Computed values

Compound, Space group, System, Functional, Surface energy [J/m2]
TlScS2, P6_3/mmc, (0001) surface, r2SCAN+rVV10, 0.33
KCrS2, R-3m, "(11-20) surface, 3.6 Å film", r²SCAN, 0.43